{"formula": "Ni12PtFeCo4", "sg": "P-1, no. 2", "case": "-2% uniaxial deformation along [100]", "xc": "GGA-PBEsol", "maximum first-shell Ni–neighbour separation r_max [angstrom]": 2.633, "mean ε_trans [%]": 0.610}
{"formula": "Mn3Ni5", "sg": "Cmmm", "xc": "GGA-PBEsol", "maximum first-shell Ni–neighbour separation r_max [angstrom]": 2.604}